First-principles data

## S1 Se1 Te2 Zn4 in R3m, rhombohedral
r²SCAN results
E_f: -0.7 eV atom⁻¹

## Cs1 F6 Li4 Rb1 in Cmmm, orthorhombic
HSE06 results
remark: doubtful: it includes the strain energy of another functional's geometry
E_f: -2.9 eV atom⁻¹

## Ba2 I2 S1 in R-3m, rhombohedral
r2SCAN+rVV10 results
E_f: -2.1 eV atom⁻¹

## marcasite-type OsP2 in Pnnm, orthorhombic
rVV10 results
E_f: -0.5 eV atom⁻¹
experiment: formation enthalpy -31.5 kcal/mol (298 K)

## RbAgPtBr6 in P312
r2SCAN+rVV10 results
E_f: -0.7 eV atom⁻¹

## double perovskite NaLaMgTeO6
r2SCAN+rVV10 results
E_f: -2.5 eV atom⁻¹

## La4Si7 in C2/m
r²SCAN results
E_f: -0.7 eV atom⁻¹

## ThS2Br2 in C2/m
r2SCAN+rVV10 results
E_f: -1.7 eV atom⁻¹

## CaAl2Te2Se2 in Pnc2
r²SCAN results
E_f: -1.1 eV atom⁻¹

## C1 Ge7 in Pm, monoclinic
PBEsol results
E_f: 0.3 eV atom⁻¹

## SrGeF6 in Fm-3m
HSE06 results
E_f: -3.2 eV atom⁻¹

## Ni1 P1 S1 in P21/c, monoclinic
r²SCAN results
E_f: -0.4 eV atom⁻¹

## Mg4SnSe2STe2 in Pm
WC results
remark: doubtful: it includes the strain energy of another functional's geometry
E_f: -0.9 eV atom⁻¹

## Ga2 Sr1 in I41/amd, tetragonal
HSE06 results
remark: doubtful: it includes the strain energy of another functional's geometry
E_f: -0.5 eV atom⁻¹

## Nb1 Te3 in P21/m, monoclinic
rev-vdW-DF2 results
E_f: -0.3 eV atom⁻¹

## C18H24FeN14O6 in R-3, rhombohedral
r2SCAN+rVV10 results
E_f: -0.2 eV atom⁻¹

## RbHoTe2 in R-3m
r2SCAN+rVV10 results
E_f: -1.6 eV atom⁻¹

## Cu2 Mg1 N1 Zn1 in P4/mmm, tetragonal
TPSS results
E_f: 0.3 eV atom⁻¹

## Ru1 Y1 in P63/mmc, hexagonal
PBEsol results
E_f: -0.2 eV atom⁻¹

## Cl1 P1 Ra2 in R-3m, rhombohedral
r2SCAN+rVV10 results
E_f: -1.9 eV atom⁻¹

## In2 P4 Sn1 Zn1 in I-42m, tetragonal
r2SCAN+rVV10 results
E_f: -0.3 eV atom⁻¹

## Al2 As2 In1 Sb1 in Cm, monoclinic
LDA results
remark: doubtful: it includes the strain energy of another functional's geometry
E_f: -0.3 eV atom⁻¹

## Bi1 La1 O5 Ru1 in P21/c, monoclinic
r2SCAN+rVV10 results
E_f: -2.1 eV atom⁻¹

## F6 Ir1 Mg1 in R-3, rhombohedral
r²SCAN results
E_f: -2.5 eV atom⁻¹